RbCrSe$_{2}$O$_{8}$ (space group P$\bar{3}$) | r2SCAN | volume of the unit cell (12 atoms) 182.6 Å³
Zn$_{2}$Si$_{5}$O$_{12}$ (space group C2) | r2SCAN | volume of the unit cell 503.5 Å³ | number of formula units Z 2
AlB$_{2}$N$_{3}$ (space group P3m1) | PBEsol | volume of the unit cell (Z = 1) 44.19 Å³ | volume per atom 7.365 Å³
yttrium scandium aluminum nitride (YSc$_{2}$AlN$_{4}$) (space group P4/mmm) | LDA | volume of the unit cell (Z = 1) 90.02 Å³ | volume per atom 11.25 Å³